First-principles data

Formula & Symmetry & System & Functional & Remark & Result \\
\hline
AgNiSe2 & P63/mmc & - & HSE06 & - & calculated E_gap 0.00 eV \\
In6MoO12 & R-3 & niobium incorporated on the molybdenum sublattice (Nb_Mo) & HSE06 & - & transition level (+/-) above Ev 1.15 eV; transition level (+/-) below Ec 2.52 eV \\
Na3Mn2P3 & Imma & - & r2SCAN & - & calculated E_gap 0.49 eV \\
Pb5SeTe4 & C2/m & - & TASK & doubtful & electron band mass 0.19 m₀ \\